DFT results

Cd1 Se1 Te2 Zn2 (#3) (uniaxial strain ∥ [010]: +1.2%) was studied in HSE06, where its lowest zone-center optical phonon frequency (negative if imaginary) equals 31.18 cm-1.

MgZn2S3 (P63mc) was studied in r2SCAN, where its lowest zone-center optical phonon frequency (negative if imaginary) equals 36.23 cm-1, its lattice thermal conductivity at room temperature, averaged over x, y and z equals 16.34 W/m·K, its basal-plane (⊥ c) lattice thermal conductivity at room temperature equals 18.16 W/m·K, its c-axis lattice thermal conductivity at room temperature equals 12.71 W/m·K and its isotropic average of the lattice thermal conductivity tensor at room temperature in the absence of isotopic disorder equals 17.01 W/m·K.

Within rVV10, W2SnS3Se3 (Cm) (-0.8% biaxial strain in the (001) plane) is found to have a lowest zone-center optical phonon frequency (negative if imaginary) of 43.51 cm-1.

Within PBEsol, tetragonal SrHfO3 (I4/mcm) is found to have a lowest zone-center optical phonon frequency (negative if imaginary) of -79.72 cm-1, a one-third of the trace of the high-frequency dielectric tensor of 4.485, a direction-averaged n(0) of 2.118 and a double refraction (n$_e$ − n$_o$) of 0.034.